Simulation summary

* Ca3MgSn (space group Cmcm): r²SCAN colour CIELAB (L*) 80, colour CIELAB (a*) -1, colour CIELAB (b*) 2, colour CIELAB (C*) 2